With r²SCAN with HSE06 band edges, we obtain for V_Ti in Cu₂TiSe₃ (C2/m) (growth conditions most conducive to defect formation) (remark: further charges may be stable) a formation energy with Fermi level in mid gap of 1.54 eV. Calculations on S vacancy in Ge4Se3S (Pmn21) (in the growth that favours it most) with r²SCAN with HSE06 band edges (remark: further charges may be stable; By its imaginary polar vibration the perfect crystal would distort at 0 K, and these numbers are for the undistorted form) yield a formation energy with Fermi level in mid gap of 0.83 eV. Calculations on Co_Ga in chalcopyrite AgGaSe₂ (growth conditions most conducive to defect formation) with r²SCAN+rVV10 with HSE06 band edges yield a formation energy with Fermi level in mid gap of 0.41 eV. With r²SCAN with HSE06 band edges, we obtain for Sn on Bi's site in Bi2GeO5 (Cmc21) (in the growth that favours it most) a formation energy with Fermi level in mid gap of 1.46 eV. With r²SCAN with HSE06 band edges, we obtain for N_O in AlTaO₄ (I4₁md) (8b site (0, 0.19, 0.76), under growth conditions most favorable to the defect) (remark: further charges may be stable) a formation energy with Fermi level in mid gap of 2.07 eV. Calculations on Al_Zr in Zr₂ON₂ (P1) (1a position (0.79, 0.32, 0.04), optimal growth conditions for forming this defect) with r²SCAN with HSE06 band edges yield a formation energy with Fermi level in mid gap of 2.61 eV. With r²SCAN with HSE06 band edges, we obtain for Li on Ca's site in Ba3CaSi2 (Ibam) (in the growth that favours it most) a formation energy with Fermi level in mid gap of 0.42 eV. With r²SCAN+rVV10 with HSE06 band edges, we obtain for V_S in AsS (Pbcn) (8d site (0.11, 0.39, 0.54), growth conditions most favorable to the defect) a formation energy with Fermi level in mid gap of 0.52 eV. Calculations on Siᵢ in Ru₃Al₂Si₃ (P-1) (growth conditions most conducive to defect formation) with r²SCAN with HSE06 band edges (remark: further charges may be stable) yield a formation energy with Fermi level in mid gap of 3.81 eV. With r²SCAN with HSE06 band edges, we obtain for Al_Si in low carnegieite (NaAlSiO₄) (4a position (0.22, 0.05, 0.37), optimal growth conditions for forming this defect) a formation energy with Fermi level in mid gap of 0.78 eV. Calculations on Al_Zn in cubic ZnIn₂S₄ (Fd-3m) (growth conditions most conducive to defect formation) with r²SCAN with HSE06 band edges yield a formation energy with Fermi level in mid gap of -0.42 eV. Calculations on Cl_O in Sn₂O₃ (R-3) (growth conditions most conducive to defect formation) with r²SCAN+rVV10 with HSE06 band edges (remark: further charges may be stable) yield a formation energy with Fermi level in mid gap of 1.39 eV. Calculations on C on O's site in KPO3 (P21/c) (site 4e at 0.16 0.04 0.14, in the growth that favours it most) with r²SCAN with HSE06 band edges yield a formation energy with Fermi level in mid gap of 3.82 eV. With r²SCAN with HSE06 band edges, we obtain for Ni_Ga in Ga₄TiO₈ (C2/m) (Wyckoff position 4i (0.24, 0, 0.64), at the chemical potential limit that most favours the defect) (remark: further charges may be stable) a formation energy with Fermi level in mid gap of 0.90 eV. With r²SCAN with HSE06 band edges, we obtain for Cd_Zn in Cd₂ZnO₃ (Imm2) (growth conditions most conducive to defect formation) a formation energy with Fermi level in mid gap of 0.34 eV. Calculations on F on S's site in SiS2 (P21/c) (site 4e at 0.25 0.14 0.49, in the growth that favours it most) with r²SCAN+rVV10 with HSE06 band edges yield a formation energy with Fermi level in mid gap of 1.73 eV. With r²SCAN+rVV10 with HSE06 band edges, we obtain for Al on Zn's site in AgCuZnSnTe4 (I-4) (in the growth that favours it most) a formation energy with Fermi level in mid gap of 0.41 eV. With r²SCAN+rVV10 with HSE06 band edges, we obtain for C_As in Ba₂Sr₃As₄ (P2₁/c) (Wyckoff site 4e at 0.0, 0.11, 0.61, growth conditions giving the lowest defect formation energy) a formation energy with Fermi level in mid gap of 3.40 eV. With r²SCAN+rVV10 with HSE06 band edges, we obtain for Mg_Er in spinel Er₂MgSe₄ (growth conditions most conducive to defect formation) (remark: further charges may be stable) a formation energy with Fermi level in mid gap of 0.41 eV. Calculations on N_O in SrSiO₃ (Pm-3m) (growth conditions most conducive to defect formation) with r²SCAN with HSE06 band edges yield a formation energy with Fermi level in mid gap of 2.24 eV. Calculations on Al vacancy in GaAl7N8 (Cm) (site 4b at 0.33 0.25 0.17, in the growth that favours it most) with r²SCAN with HSE06 band edges (remark: further charges may be stable) yield a formation energy with Fermi level in mid gap of 6.63 eV. With r²SCAN with HSE06 band edges, we obtain for Fe_Cu in La₃CuGeS₇ (P6₃) (growth conditions most conducive to defect formation) a formation energy with Fermi level in mid gap of 0.42 eV. With r²SCAN with HSE06 band edges, we obtain for V_O in CaBi₂Ta₂O₉ (Cmc2₁) (4a position (0, 0.33, 0.43), optimal growth conditions for forming this defect) (remark: further charges may be stable) a formation energy with Fermi level in mid gap of 0.82 eV. Calculations on Mg on Dy's site in TlDySe2 (R-3m) (in the growth that favours it most) with r²SCAN+rVV10 with HSE06 band edges yield a formation energy with Fermi level in mid gap of -0.69 eV. With r²SCAN+rVV10 with HSE06 band edges, we obtain for Zr on Bi's site in bismuthinite (Bi2S3) (Pnma) (site 4c at 0.01 0.25 0.17, in the growth that favours it most) (remark: further charges may be stable) a formation energy with Fermi level in mid gap of 0.06 eV. With r²SCAN with HSE06 band edges, we obtain for As_S in CuGeAsS (R3m) (growth conditions most conducive to defect formation) a formation energy with Fermi level in mid gap of 0.81 eV. Calculations on O vacancy in Sc(TeO3)F (Pnna) (site 8e at 0.06 0.55 0.59, in the growth that favours it most) with r²SCAN with HSE06 band edges yield a formation energy with Fermi level in mid gap of 2.46 eV. With r²SCAN with HSE06 band edges, we obtain for Mg_Ga in Sc₃GaO₆ (R-3) (3b site (0, 0, 0.5), under growth conditions most favorable to the defect) (remark: further charges may be stable) a formation energy with Fermi level in mid gap of -0.12 eV. With r²SCAN with HSE06 band edges, we obtain for Asᵢ in A-La₂O₃ (growth conditions most conducive to defect formation) (remark: further charges may be stable) a formation energy with Fermi level in mid gap of 3.80 eV. With r²SCAN with HSE06 band edges, we obtain for Sb_Se in ullmannite-type BiIrSe (growth conditions most conducive to defect formation) a formation energy with Fermi level in mid gap of 0.71 eV. With r²SCAN with HSE06 band edges, we obtain for F_O in Ag₅(PO₄)Se (P4/nmm) (growth conditions most conducive to defect formation) a formation energy with Fermi level in mid gap of 0.27 eV. Calculations on Fe on In's site in In3AlN4 (Cm) (site 2a at 0 0 0, in equilibrium with the phases into which the crystal would decompose) with r²SCAN with HSE06 band edges yield a formation energy with Fermi level in mid gap of 0.39 eV.